{"compound": "Sr-Au-Ga compound Sr5Au2Ga", "space_group": "Fmmm, #69", "system": "Cd_Ga, 1 of 4 replaced", "method": "HSE06", "density of states within about 0.4 eV of the Fermi energy [states/eV per atom]": 0.610}
{"compound": "AlCuP2Se6", "space_group": "R3, #146", "method": "r²SCAN+rVV10", "phonon free energy F_ph(50 K) [meV atom⁻¹]": 36, "phonon free energy F_ph(100 K) [meV atom⁻¹]": 32, "phonon free energy F_ph(200 K) [meV atom⁻¹]": 12, "phonon free energy F_ph(298 K) [meV atom⁻¹]": -18, "phonon free energy F_ph(600 K) [meV atom⁻¹]": -150, "phonon free energy F_ph(1000 K) [meV atom⁻¹]": -385}
{"compound": "LuIrSi", "space_group": "Pnma", "method": "r²SCAN", "interband part of Im ε(ω) at a photon energy of 3 eV": 12, "interband part of Im ε(ω) at a photon energy of 5 eV": 9.4}
{"compound": "Cl6Ga4H", "space_group": "Pmn2_1, #31", "method": "r²SCAN+rVV10", "energy above the convex hull [meV atom⁻¹]": 35, "cohesive energy per atom [eV/atom]": 3.03, "density [g cm⁻³]": 3.15}